DFT results

Zn2IBr3 (space group Pmm2, No. 25) | r2SCAN+rVV10 | volume of the unit cell: 179.6 Å³ | number of formula units Z: 1
Pb3CdTe3S (space group Pmmm) | DFT-PBEsol | conventional cell volume: 240.3 Å³ | number of atoms in the cell: 8
CrVO4-type indium vanadate | DFT-PBEsol | volume of the unit cell (Z = 4): 326.4 Å³
Hf4NbN4 (space group I4/m) | DFT-PBEsol | unit cell volume: 221.0 Å³ | number of atoms in the cell: 18
TiNbO4 (space group Cmmm, No. 65) | DFT-r2SCAN | volume of the unit cell (12 atoms): 133.3 Å³
NaPdZr2F11 (space group C2/m, No. 12) | DFT-r2SCAN | cell volume (30 atoms): 450.0 Å³
Sc2RhZn (space group Fm-3m, No. 225) | optPBE-vdW | unit-cell volume: 284.9 Å³ | number of formula units Z: 4
TaNbC2 (space group Imma, No. 74) | DFT-r2SCAN | unit-cell volume: 357.9 Å³ | number of atoms in the cell: 32
Ta3Nb2VN6 (space group P3, No. 143) | DFT-r2SCAN | unit cell volume (Z = 1): 132.7 Å³ | volume per atom: 11.06 Å³
FeNi3GaGe3 (space group Pm, No. 6) | DFT-PBEsol | unit cell volume (Z = 1): 104.1 Å³
RuNiSi4 (space group R-3m) | DFT-PBEsol | unit cell volume (hexagonal axes): 251.4 Å³ | number of atoms in the cell: 18 | volume per atom: 13.97 Å³
Pd2In (space group P-1, No. 2) | DFT-PBEsol | unit cell volume (Z = 2): 96.87 Å³
CsNaHfF6 (space group P4/nmm, No. 129) | DFT-r2SCAN | unit cell volume (18 atoms): 347.9 Å³ | volume per atom: 19.33 Å³
HfPtGe (space group Pnma, No. 62) | DFT-r2SCAN | volume of the conventional unit cell: 200.8 Å³ | number of formula units Z: 4
MnVAs2 (space group P-3m1, No. 164) | SevenNet-0 (machine-learned potential) | unit-cell volume (4 atoms): 64.52 Å³
Ba2LaCoO6 (space group Fm-3m, No. 225) | DFT-PBEsol | volume of the unit cell (40 atoms): 571.8 Å³
CsCl-type lead(II) selenide | DFT-r2SCAN | unit-cell volume: 53.47 Å³ | number of formula units Z: 1
SiGe (space group I-4m2) | GFN1-xTB (tight binding) | unit cell volume: 276.7 Å³ | number of atoms in the cell: 12
Nb6GaPb (space group Pm-3) | MACE-MPA-0 (machine-learned potential) | cell volume V (8 atoms): 147.6 Å³ | volume per atom: 18.45 Å³
inverse spinel cobalt ferrite (space group Imma, No. 74) | DFT-HSE06 | unit-cell volume (28 atoms): 293.7 Å³
Cu4Zn2SiGeS8 (space group Amm2, No. 38) | DFT-PBEsol | volume of the unit cell: 575.6 Å³ | number of formula units Z: 2
Ba2TiRuO6 (space group Fm-3m, No. 225) | SevenNet-0 (machine-learned potential) | unit cell volume: 529.6 Å³ | number of formula units Z: 4
LiNiBr4 (space group I-4, No. 82) | DFT-PBEsol (remark: not the ground state) | cell volume (Z = 2): 346.2 Å³
NiAs-type titanium arsenide (space group P63/mmc, No. 194) | DFT-PBEsol | unit cell volume (Z = 2): 68.32 Å³ | volume per atom: 17.08 Å³